Computed values

When chalcopyrite-type zinc germanium diphosphide is calculated with PBE, the unit cell volume is 328.0 Å³, the number of formula units Z is 4 and the volume per atom is 20.50 Å³.
We ran RPBE on MgSi3 in P-6m2 and found that its unit cell volume is 67.56 Å³ and its number of atoms in the cell is 4.
When Ga$_{7}$NSb$_{6}$ in I-4m2, No. 119 is calculated with PBEsol, the unit cell volume is 712.4 Å³ and the number of atoms in the cell is 28.
When BaAgNaSe2 in Cmme is calculated with LDA, the unit cell volume (20 atoms) is 503.2 Å³.
We ran PBEsol on In$_{2}$B$_{3}$N$_{5}$ in C2, No. 5 and found that its unit cell volume (Z = 2) is 185.8 Å³ and its volume per atom is 9.290 Å³.
We ran r²SCAN on KTlS$_{2}$ in P-6m2, No. 187 and found that its unit cell volume is 121.5 Å³, its number of formula units Z is 1 and its volume per atom is 30.38 Å³.
We ran PET-OMat-S (machine-learned potential) on NaCl-type lutetium monosulfide and found that its unit cell volume is 155.5 Å³, its number of atoms in the cell is 8 and its volume per atom is 19.44 Å³.
When ordered CdSe$_{0.5}$S$_{0.5}$ in Ima2, No. 46 is calculated with PBE, the unit cell volume (32 atoms) is 893.0 Å³.